| Formula | Symmetry | Theory | Remark | Result |
|---|---|---|---|---|
| amorphous Si42N32H26 at 2.024 g/cm³ | - | r2SCAN+rVV10 | a learned potential made the glass | phonon entropy at 300 K 1.38 k_B per atom; zero-point energy per atom 132 meV/atom |
| AuIrS₂ | R3̄m | PBEsol | - | constant-pressure heat capacity at 300 K 86.84 J/(mol K); entropy (298.15 K) 119.76 J/(mol K); zero-frequency electronic refractive index (directional average) 3.537 |
| MoNi7 | Fm-3m | PBEsol+DMFT | - | Sommerfeld coefficient γ 28.800 mJ/(mol K²) |
| MgNiPt₂ | I4/mmm | r2SCAN | - | energy above hull (E_hull) 46 meV/atom; crystal binding energy relative to isolated atoms 4.93 eV per atom; D(E_F) 0.63 per eV per atom; band-structure Sommerfeld coefficient γ_band 5.88 mJ/(mol K²); calculated density 13.79 g/cm³; formation energy with SOC -0.474 eV per atom |
| Ca₂NpN₃ | C2/m | r2SCAN | - | energy above hull (E_hull) 0.0 meV/atom; crystal binding energy relative to isolated atoms 5.28 eV per atom; D(E_F) 0.11 per eV per atom; band-structure Sommerfeld coefficient γ_band 1.62 mJ/(mol K²); calculated density 6.71 g/cm³; formation energy with SOC -1.492 eV per atom |
| Pd₃Se₄ | C2/m | PBEsol+DMFT | - | Sommerfeld coefficient γ 7.371 mJ/(mol K²) |
| Li16Mn7ZrTe8O48 | R3 | a learned potential, harmonic, on a structure that the potential relaxed and DFT didn't | - | upper-to-lower edge frequency ratio of the lowest phonon band gap (machine-learning potential, 1 if no gap) 1.07; zero-point energy from a machine-learned potential 78.3 meV/atom; MLIP vibrational entropy S_vib at 298 K 1160 J/(mol K) |
| Ag2CdGeS4 | Pmn21 | harmonic phonons in HSE06 (as a correction to r2SCAN's) | - | lattice vibrational entropy at 298 K from HSE06 harmonic phonons 291.2 J/(mol K); heat capacity at 298 K in the harmonic approximation (HSE06) 183.2 J/(mol K); first phononic band gap edge ratio ω_top/ω_bottom from HSE06 (1 when there is no gap) 1.18; HSE06 highest zone-center phonon frequency without the non-analytical correction 394 cm^-1; HSE06 most negative phonon frequency (0 if no imaginary modes) 0 cm^-1; lowest zone-center optical phonon frequency (HSE06, imaginary shown as negative) 34 cm^-1 |